Compound  Space group  Theory  Maximum magnetic moment on an individual atom [μ_B]  Magnetization [T]  Magnitude of the spin polarisation of the Fermi-level density of states [%]  Lowest energy among non-FM spin configurations, referenced to FM [meV per magnetic atom]
La5Si3  P63/mcm  r²SCAN  0.21  0.12  35  17
Ac$_2$CoN$_2$  I4/mmm  GGA-PBEsol  1.11  0.17  65  8